Formula & Space group & Theory & Frequency of the highest phonon mode [1/cm] & Average phonon frequency [1/cm] & TD derived from the average phonon frequency [K] & Largest gap in the phonon spectrum [1/cm] & ZPE [meV/atom] & Specific isochoric heat capacity cv at T = 298 K [kJ/(kg K)] & experiment \\
\hline
α-molybdenum disilicide & #139 & DFT (r2SCAN) & 462 & 294 & 564 & 0 & 54.6 & 0.414 & Debye temperature 684 K \\